Simulation summary

When Ge1 O4 Ti1 (space group I-4m2) is calculated with DFT-r2SCAN, the quadrupole coupling size (Ge) is 3.81 MHz and the highest NQR line (Ge) is 0.635 MHz. We ran DFT-r2SCAN on BaZn2GaAl intermetallic (space group I-4m2) and found that its quadrupole coupling size (Zn) is 1.72 MHz, its highest NQR line (Zn) is 0.488 MHz, its field gradient Vzz (Ga) is -4.14 ×10²¹ V/m², its field gradient's asymmetry (Ga) is 0.00, its quadrupole coupling size (Ga) is 17.1 MHz and its highest NQR line (Ga) is 8.55 MHz. When Li4 O6 Ru1 Sb1 (space group C2) is calculated with DFT-r2SCAN, the quadrupole coupling size (Sb) is 35.5 MHz and the highest NQR line (Sb) is 10.1 MHz. We ran r2SCAN+rVV10 on F6 H8 N2 Ti1 (space group P-3m1) and found that its quadrupole coupling size (Ti) is 4.00 MHz, its highest NQR line (Ti) is 0.856 MHz, its field gradient Vzz (F) is 4.40 ×10²¹ V/m² and its field gradient's asymmetry (F) is 0.08. When Ge1 Li1 Na1 Se3 (space group Cmcm) is calculated with r2SCAN+rVV10, the quadrupole coupling size (Li) is 0.111 MHz, the highest NQR line (Li) is 0.057 MHz, the field gradient Vzz (Ge) is -10.6 ×10²¹ V/m², the field gradient's asymmetry (Ge) is 0.53, the quadrupole coupling size (Ge) is 50.3 MHz and the highest NQR line (Ge) is 8.19 MHz. We ran DFT-r2SCAN on TiVRh2 intermetallic (space group Amm2) and found that its quadrupole coupling size (V) is 1.67 MHz, its highest NQR line (V) is 0.344 MHz, its field gradient Vzz (Rh) is -2.80 ×10²¹ V/m² and its field gradient's asymmetry (Rh) is 0.50. When B2 La3 Li1 O8 (space group P-3m1) is calculated with DFT-r2SCAN, the quadrupole coupling size (B) is 0.387 MHz and the highest NQR line (B) is 0.193 MHz. We ran r2SCAN+rVV10 on C17H15ClO2S (space group P-1) and found that its quadrupole coupling size (Cl) is 69.1 MHz and its highest NQR line (Cl) is 34.6 MHz. We ran DFT-r2SCAN on Au6AlBi intermetallic (space group P4/mmm) and found that its quadrupole coupling size (Bi) is 228 MHz and its highest NQR line (Bi) is 37.9 MHz. When LaCo2Al9 intermetallic (space group I4_1/amd) is calculated with DFT-r2SCAN, the quadrupole coupling size (Co) is 19.7 MHz and the highest NQR line (Co) is 4.21 MHz. We ran DFT-r2SCAN on ScInAl intermetallic (space group P-6m2) and found that its quadrupole coupling size (In) is 172 MHz, its highest NQR line (In) is 28.7 MHz, its field gradient Vzz (Al) is 0.92 ×10²¹ V/m², its field gradient's asymmetry (Al) is 0.00, its quadrupole coupling size (Al) is 3.25 MHz and its highest NQR line (Al) is 0.975 MHz. We ran r2SCAN+U+rVV10 on cesium potassium manganese chloride (Cs2KMnCl6) (space group I4/mmm) and found that its quadrupole coupling size (K) is 2.31 MHz, its highest NQR line (K) is 1.16 MHz, its field gradient Vzz (Mn) is -5.09 ×10²¹ V/m², its field gradient's asymmetry (Mn) is 0.00, its quadrupole coupling size (Mn) is 40.6 MHz and its highest NQR line (Mn) is 12.2 MHz. When La2Au4InGa3 (space group P-4m2) is calculated with DFT-r2SCAN, the quadrupole coupling size (In) is 136 MHz and the highest NQR line (In) is 22.6 MHz. We ran DFT-r2SCAN on scandium nickel boride (ScNiB4) (space group Pbam) and found that its quadrupole coupling size (Ni) is 14.3 MHz and its highest NQR line (Ni) is 7.29 MHz. We ran DFT-r2SCAN on Ta3V2Ga3 intermetallic (space group P6_3/mcm) and found that its quadrupole coupling size (V) is 3.33 MHz, its highest NQR line (V) is 0.714 MHz, its field gradient Vzz (Ga) is 6.15 ×10²¹ V/m², its field gradient's asymmetry (Ga) is 0.52, its quadrupole coupling size (Ga) is 25.4 MHz and its highest NQR line (Ga) is 13.3 MHz. When strontium cobalt chloride (SrCoCl4) (space group I4_1/a) is calculated with r2SCAN+U+rVV10, the quadrupole coupling size (Co) is 30.0 MHz, the highest NQR line (Co) is 6.42 MHz, the field gradient Vzz (Cl) is 9.32 ×10²¹ V/m², the field gradient's asymmetry (Cl) is 0.50, the quadrupole coupling size (Cl) is 18.4 MHz and the highest NQR line (Cl) is 9.58 MHz.